Calculated properties

Within r²SCAN+rVV10, NbI3BrCl in P-1 is found to have a n(Nb 4d) per atom summed over filled states of 3.8, a n(I 5p) per atom summed over filled states of 5.1, a VBM-referenced center of mass of the occupied I 5p partial DOS of -1.66 eV, a n(Br 4p) per atom summed over filled states of 5.2, a VBM-referenced center of mass of the occupied Br 4p partial DOS of -2.14 eV and a n(Cl 3p) per atom summed over filled states of 5.3.